First-principles data

With r2SCAN, we obtain for Al8P4As3Sb in P3m1 a ΔEf of -0.60 eV per atom.

With r2SCAN, we obtain for NpRh3Zn2 in P-3m1, no. 164 a total magnetic moment per atom of 0.53 Bohr magnetons per atom.

Calculations on Y9InSi3S21 in R3 with r2SCAN shifted to the HSE06 gap yield a static index of refraction (electronic only) of 2.52, a high-frequency dielectric constant ε∞ of 6.35, a refractive index at 589 nm of 2.65, a long-wavelength Δn of 0.006, a birefringence at 589 nm of 0.004 and an Abbe number of 15.

Calculations on HgIn4As4Se in R3m, no. 160 with GAM yield a theoretical E_gap of 0.00 eV.

Calculations on SrPd6Cu6 in Immm, no. 71 with r2SCAN yield a maximum ρλ over the transport axes of 19.2 ×10⁻¹⁶ Ω m².

Calculations on Cm(HF)(BF4)2F in P21/m, no. 11 with r2SCAN yield a Bader basin volume averaged over Cm sites of 16.1 Å³, an avg. Bader vol. (B) of 1.0 Å³, an avg. Bader vol. (H) of 0.9 Å³ and an avg. Bader vol. (F) of 14.8 Å³.

Calculations on Pd8AuZn2 in C2/m, no. 12 with r2SCAN yield a N(EF) with SOC of 0.68 per eV per atom.

Calculations on PuGa2 in P6/mmm, no. 191 with r2SCAN yield a N(EF) with SOC of 0.79 per eV per atom.

Calculations on In6GaAlN8 in Cm, no. 8 with r2SCAN yield a theoretical widest band gap in the vicinity of the Fermi level of 0.564 eV and a theoretical energy separation between the highest filled and lowest empty states of 0.564 eV.

Calculations on Mo in Pm-3n, no. 223 with r2SCAN yield an optical reflectivity R at 450 nm of 64 %, an optical reflectivity R at 550 nm of 67 %, an optical reflectivity R at 633 nm of 70 % and an optical reflectivity R at 650 nm of 70 %.

With r2SCAN+rVV10 shifted to the HSE06 gap, we obtain for CsCeTe2 in R-3m an ordinary refractive index at 589 nm of 2.45 and a c-axis refractive index at 589 nm of 2.31.

Calculations on HfCo4Ag in F-43m, no. 216 with r2SCAN yield an optical reflectivity R at 450 nm of 53 %, an optical reflectivity R at 550 nm of 56 %, an optical reflectivity R at 633 nm of 62 % and an optical reflectivity R at 650 nm of 63 %.

With r2SCAN, we obtain for HfCoGe in Pnma, no. 62 ((001)-plane biaxial strain: -2.4%) (remark: doubtful: the average over energy may be far from the value at the Fermi level itself, and can even change the other way) an average DOS within approximately ±0.4 eV of the Fermi level of 0.661 states/eV per atom.

With r2SCAN, we obtain for TbAuSn in P63mc a maximum ρλ over the transport axes of 177 ×10⁻¹⁶ Ω m².

Calculations on electron transport in CaAgGaF6 in P-31c, no. 163 with HSE06 + SOC yield a max. power factor/τ (T = 300 K) of 3.0 ×10¹⁰ W/(m K² s) and a max. power factor/τ (T = 600 K) of 8.8 ×10¹⁰ W/(m K² s).

Calculations on ScCoGa3 in Pm-3m, no. 221 with r2SCAN yield a total magnetic moment per atom of 0.06 Bohr magnetons per atom.